DFT results

Q: What does r2SCAN meta-GGA give for Ti7SiN8 (space group Fm-3m, No. 225)?
A: The total spin moment is 0.00 μB/formula unit.

Q: What does r2SCAN meta-GGA give for Cs6Te (space group Fd-3m)?
A: The total spin moment is 0.00 μB/formula unit.

Q: What does HSE06+D3 give for GaLaTe2 (space group R-3m, No. 166)?
A: The total spin moment is 0.00 μB/formula unit.

Task: estimate the r2SCAN meta-GGA result for NiIr5 (space group Amm2).
Answer: total spin moment 0.00 μB/formula unit

Task: estimate the DFT (PBE) result for Sr2FeVO6 (space group P4/mmm) (remark: other calculations of this phase find no net moment).
Answer: total spin moment 3.28 μB/formula unit

Q: What does r2SCAN meta-GGA give for Al2Mg2LiPTe4 (space group C2221, No. 20)?
A: The total spin moment is 0.00 μB/formula unit.

Task: estimate the r2SCAN+U result for CrBa3O5 (space group I4/mcm, No. 140).
Answer: total spin moment 0.00 μB/formula unit

Q: What does OFR2 give for Al2Ru7 (space group P-3m1, No. 164) (remark: another spin order may be lower)?
A: The total spin moment is 1.86 μB/formula unit.

Q: What does r2SCAN meta-GGA give for Mo2Ta2C3 (space group C2/m, No. 12)?
A: The total spin moment is 0.00 μB/formula unit.

Q: What does r2SCAN meta-GGA give for Ca4OF6 (space group P42/nmc, No. 137)?
A: The total spin moment is 0.00 μB/formula unit.

Q: What does r2SCAN+rVV10 give for MgNaAs (space group P4/nmm, No. 129)?
A: The total spin moment is 0.00 μB/formula unit.

Q: What does PBE+U give for Cr4SrO7 (space group C2/c, No. 15) (remark: another spin order may be lower)?
A: The total spin moment is 12.0 μB/formula unit.

Task: estimate the DFT (PBE) result for TlAgSe (space group Pnma).
Answer: total spin moment 0.00 μB/formula unit

Task: estimate the r2SCAN+rVV10 result for SnF4 (space group I41/amd, No. 141).
Answer: total spin moment 0.00 μB/formula unit

Task: estimate the v2-sregTM result for MnCaAsH (space group P4/nmm, No. 129) (remark: other calculations of this phase find no net moment).
Answer: total spin moment 1.80 μB/formula unit

Task: estimate the r2SCAN meta-GGA result for Bi2Al8O15 (space group C2/c).
Answer: total spin moment 0.00 μB/formula unit

Q: What does DFT (PBEsol) give for FeCo2Sn3 (space group Cmmm)?
A: The total spin moment is 0.00 μB/formula unit.

Q: What does r2SCAN meta-GGA give for CoRaO2 (space group Cmcm, No. 63) (remark: the magnetic order is undecided)?
A: The total spin moment is 0.00 μB/formula unit.

Q: What does DFT (PBEsol) give for In6WO12 (space group R-3)?
A: The total spin moment is 0.00 μB/formula unit.

Q: What does r2SCAN meta-GGA give for NbC7 (space group P-43m, No. 215)?
A: The total spin moment is 0.00 μB/formula unit.

Q: What does BEEF-vdW give for GeRhF6 (space group R-3) (remark: another spin order may be lower)?
A: The total spin moment is 1.00 μB/formula unit.

Task: estimate the r2SCAN meta-GGA result for CrK4O4 (space group P-1, No. 2) (remark: the magnetic order is undecided).
Answer: total spin moment 0.00 μB/formula unit

Task: estimate the r2SCAN+rVV10 result for InTlS2 (space group P212121, No. 19).
Answer: total spin moment 0.00 μB/formula unit

Q: What does r2SCAN+rVV10 give for UO2Br2 (space group Pnma)?
A: The total spin moment is 0.00 μB/formula unit.